tetragonal Ti3Rh2Pt (space group P4/mmm, tetragonal) by PET-MAD-S 1.6 (machine-learned potential) -> conventional cell volume (Z = 1) 90.25 Å³